DFT results

DFT-r2SCAN gives tetragonal Hf5Sb9 [P4/n] a N(E_F) with SOC of 0.34 per eV per atom.

DFT-PBEsol gives cubic HfAuAg4 [F-43m] a density of electronic states g(E) within roughly 0.2 eV on either side of the Fermi level of 0.571 states/eV per atom.

r²SCAN with HSE06 band edges predicts that a Cu antisite on the In site (Cu_In) in chalcopyrite CuInSe2 has a number of unpaired electrons in the 0 charge state of 2 and a number of unpaired electrons in the -1 charge state of 1.

DFT-r2SCAN gives Rb2AgAlH6 [I4/mmm] a theoretical minimum vertical gap between the valence and conduction bands of 2.53 eV.